DFT results

NbV3Cr4Al4 (#164) by r2SCAN (remark: the magnetic order is undecided) => total magnetic moment 3.89 μB per formula unit
Pb2TiNbO6 (#123) by LDA => total magnetic moment 0.00 μB/formula unit